First-principles data

formula & space group & theory & result \\
\hline
LaIr₄Ge₆ (lanthanum iridium germanide) & I4̄2m & r2SCAN & cell volume 400.0 Å³; number of formula units Z 2 \\
Mg₅VN₅ (magnesium vanadium nitride) & Pbcm & r2SCAN & cell volume (Z = 4) 501.6 Å³; volume per atom 11.40 Å³ \\